Computed values

| compound | space group | case | theory | remark | result |
|---|---|---|---|---|---|
| monoclinic Cs₃NpBr₆ | P2₁/c, monoclinic | - | r²SCAN+U | - | number of 5p electrons per cesium atom in filled states 6.0; centroid of the occupied Cs 5p PDOS (E_VBM = 0) -7.99 eV; number of 6d electrons per neptunium atom in filled states 1.7; number of 5f electrons per neptunium atom in filled states 4.2; centroid of the occupied Np 5f PDOS (E_VBM = 0) -0.31 eV; number of 4p electrons per bromine atom in filled states 5.6 |
| BaZr4(PO4)6 | R-3 | - | r2SCAN | without LO-TO splitting | highest-frequency Γ mode without LO–TO splitting 1217 1/cm |
| wurtz-stannite AgCd₂GaS₄ | - | Cd-site vacancy | HSE06 | further charges may be stable | charge-state transition level (+2/-1) referenced to the VBM 0.68 eV; charge-state transition level (+2/-1) under the CBM 1.54 eV; charge-state transition level (-1/-2) referenced to the VBM 0.83 eV; charge-state transition level (-1/-2) under the CBM 1.39 eV |
| monoclinic CoNi₄Rh₂Ir | P2/m, monoclinic | - | r2SCAN | - | shear modulus μ 119 GPa; Young's modulus (Y) 307 GPa; Poisson's ratio σ 0.29; ρ 11.9 g/cm3; bulk modulus under hydrostatic loading 240 GPa; universal anisotropy factor AU 0.60 |
| a-Si-Zn-O (cation ratio Si:Zn = 90:10) | - | - | r²SCAN with HSE06's shift | a learned potential made the glass | calculated Eg (Tauc) 5.946 eV; n (λ = 633 nm) 1.488 |
| orthorhombic Zr₄V₃CrAs₄ | Pmmm, orthorhombic | (111) slab | r2SCAN | - | electron work function 3.75 eV |
| Ni3Se4O10Cl2 | C2/m | - | r²SCAN+U | - | electron m* at 17° relative to [101] 4.5 m0; electron effective mass along b 8.8 m0; electron m* at 4° relative to [101̄] 13 m0 |
| orthorhombic PbNiPdO₄ | Imma, orthorhombic | - | r²SCAN+U | - | volume per atom 13.0 Å^3/atom |
| In2AsP | I-42d | holes | HSE06 + SOC | - | thermopower at 900 K for a doping level of 1e+18 cm⁻³ 622 uV/K; thermopower at 900 K for a doping level of 1e+19 cm⁻³ 452 uV/K; thermopower at 900 K for a doping level of 1e+20 cm⁻³ 264 uV/K; thermopower at 900 K for a doping level of 1e+21 cm⁻³ 114 uV/K |
| monoclinic SbPS₄ | P2₁/m, monoclinic | - | r²SCAN+rVV10 shifted to the HSE06 gap | - | calculated E_onset − Eg 0.21 eV; direct optical absorption onset E_onset at 10 μm⁻¹ 2.45 eV; direct contribution to the absorption coefficient at 589 nm 0.00 per μm; limiting efficiency of a 0.5-micrometre-thick solar cell based on the direct absorption spectrum 16.0 % |
| triclinic C₂₂H₃₆CdN₆O₁₀S₄ | P1̄, triclinic | - | r²SCAN+rVV10 | - | mh* at 7° from [101] 4.3 m0; mh* at 16° from [110] 8.5 m0 |
| tetragonal MgPd₄Ag₃ | I4/mmm, tetragonal | - | r2SCAN | - | DOS(EF) 0.33 per eV per atom |
| LuGeSi | Cmcm | - | HSE06 | - | ΔEf -0.55 eV per atom |
| monoclinic YScO₂(O₂) | Cm, monoclinic | O-site vacancy, 2a position with (x, y, z) = (0.33, 0, 0.1) | r²SCAN with HSE06 band edges | - | charge-state transition level (0/-1) referenced to the VBM 2.56 eV; charge-state transition level (0/-1) under the CBM 2.89 eV; charge-state transition level (-1/-2) referenced to the VBM 2.56 eV; charge-state transition level (-1/-2) under the CBM 2.89 eV |
| Cs2AgSb | Cmcm | - | r2SCAN | - | directionally averaged hole effective mass (harmonic mean) 1.529 m0; highest zone-center phonon frequency of the computed cell 185.4 1/cm |
| monoclinic Rb₆Au₂H₃Br | C2/m, monoclinic | - | r²SCAN+rVV10 | - | EFG Vzz (Br) 1.27 ×10²¹ V/m²; asymmetry parameter of the electric field gradient at Br 0.38; Br quadrupolar coupling constant CQ (absolute value) 9.50 MHz; position of the highest-frequency peak in the bromine NQR spectrum 4.86 MHz |